Computed values

Calculations on Fe3Nb5 [R-3m] with r2SCAN meta-GGA yield a cell volume (hexagonal axes, Z = 3) of 376.8 Å³.
With r2SCAN meta-GGA, we obtain for Fe4SrBaO8 [P-31m] a volume of the unit cell of 205.8 Å³ and a number of atoms in the cell of 14.